| crystal | symmetry | method | result |
|---|---|---|---|
| orthorhombic La₂TiO₅ | - | Boltzmann equation in the hybrid HSE06 | ratio of coherences' conductivity κ_C to total lattice thermal conductivity at 300 K (Boltzmann equation, HSE06) 18.29 %; average phonon linewidth-to-frequency ratio at 300 K from the Boltzmann transport equation with HSE06 4.04 % |
| murdochite-type Ni₆MnO₈ | Fm3̄m | Boltzmann equation in the hybrid HSE06 | ratio of coherences' conductivity κ_C to total lattice thermal conductivity at 300 K (Boltzmann equation, HSE06) 3.00 %; average phonon linewidth-to-frequency ratio at 300 K from the Boltzmann transport equation with HSE06 1.80 % |
| InRhF₆ | R3̄ | Boltzmann equation in the hybrid HSE06 | ratio of coherences' conductivity κ_C to total lattice thermal conductivity at 300 K (Boltzmann equation, HSE06) 3.51 %; max-to-min anisotropy ratio of the phonon thermal conductivity at 300 K from HSE06 BTE calculations 1.55; lattice thermal conductivity along the least conductive direction at 300 K (BTE, HSE06) 6.92 W/m·K; mean relative phonon linewidth at 300 K (HSE06) 2.7 %; κ_l,avg (HSE06, T = 300 K) 8.19 W/m·K |
| PbAl2O(BO3)2 | R32 | Boltzmann equation in the hybrid HSE06 | ratio of coherences' conductivity κ_C to total lattice thermal conductivity at 300 K (Boltzmann equation, HSE06) 18.00 %; max-to-min anisotropy ratio of the phonon thermal conductivity at 300 K from HSE06 BTE calculations 1.58; lattice thermal conductivity along the least conductive direction at 300 K (BTE, HSE06) 1.50 W/m·K; average phonon linewidth-to-frequency ratio at 300 K from the Boltzmann transport equation with HSE06 4.60 %; κ_l,avg (HSE06, T = 300 K) 2.07 W/m·K |